According to r2SCAN+rVV10, InGa2Br8 [C2/m] has a unit cell volume of 716.1 Å³ and a number of formula units Z of 2.
At the r²SCAN level, Mo2RhNi [P4/mmm] shows a unit cell volume (4 atoms) of 54.92 Å³.
At the PBEsol+D3(BJ) level, Cs2SrF4 [I4/mmm] shows a unit cell volume (Z = 2) of 308.1 Å³.
According to r²SCAN, MgCoSi [Pnma] has a unit cell volume of 164.4 Å³, a number of atoms in the cell of 12 and a volume per atom of 13.70 Å³.
According to GGA-PBE, Mg2SmCo9 [P6_3/mmc] has a unit cell volume (24 atoms) of 327.8 Å³ and a volume per atom of 13.66 Å³.
At the r2SCAN+U level, Ag8Mn7ThF48 [P1] shows a unit cell volume (Z = 1) of 842.2 Å³.
According to r²SCAN, Y5AuGa4 [P4/mmm] has a unit cell volume of 228.0 Å³ and a number of formula units Z of 1.
According to r2SCAN+rVV10, CuPo [P63mc] has a unit cell volume (Z = 2) of 107.4 Å³.
At the r2SCAN+rVV10 level, Ca2AsN3 [C2/m] shows a unit cell volume of 292.3 Å³ and a number of formula units Z of 4.
According to SevenNet-0 (machine-learned potential), Sn2CuO3 [Cmm2] has a unit cell volume (Z = 4) of 429.4 Å³.
At the HSE level, InBr2 [Pnna] shows a unit cell volume of 926.3 Å³ and a number of formula units Z of 8.
According to r²SCAN, Tl8SeSBr4 [I-4] has a unit cell volume of 928.5 Å³, a number of formula units Z of 2 and a volume per atom of 33.16 Å³.
According to vdW-DF3-opt2, zinc molybdate (ZnMoO4) [I4_1/a] has a unit cell volume (24 atoms) of 269.5 Å³.
According to r2SCAN+D3(BJ), Mg2Cd2S3Te [P3m1] has a unit cell volume of 207.2 Å³ and a number of formula units Z of 1.
At the HSE level, CuMg2AlSe4 [I-42m] shows a unit cell volume of 386.1 Å³, a number of formula units Z of 2 and a volume per atom of 24.13 Å³.
At the rSCAN level, LiRhAl2 [Fm-3m] shows a unit cell volume (Z = 4) of 214.7 Å³ and a volume per atom of 13.42 Å³.